Calculated properties

## tetragonal Ca₂MgGe₂O₇ in No. 113
r²SCAN results
unit cell volume: 327.6 Å³
number of atoms in the cell: 24

## monoclinic Cs₂SiS₃ in No. 12
r²SCAN+rVV10 results
unit cell volume: 779.5 Å³
number of formula units Z: 4